DFT results

[r2SCAN] orthorhombic GaAl3P4 (space group Pmm2): unit cell volume (8 atoms) = 158.2 Å³
[HSE06+D3] Sr(IO3)2 (space group P-3): unit cell volume = 143.6 Å³, number of atoms in the cell = 9
[PBEsol] trigonal PdCo2 (space group P-3m1): unit cell volume = 35.98 Å³, number of atoms in the cell = 3, volume per atom = 11.99 Å³
[r2SCAN] tetragonal Ca5Pd2Ga (space group I4/mcm): unit cell volume = 866.2 Å³, number of atoms in the cell = 32
[r2SCAN] IrGe (space group P63/mmc): unit cell volume (Z = 2) = 64.68 Å³
[PBEsol] monoclinic Ga3AlAs2P2 (space group Cm): unit cell volume = 342.6 Å³, number of formula units Z = 2
[PBEsol] D022 WNi3: unit cell volume = 92.01 Å³, number of atoms in the cell = 8
[r2SCAN] tetragonal Sr4Hg3Sb (space group I4/mmm): unit cell volume = 509.8 Å³, number of formula units Z = 2, volume per atom = 31.86 Å³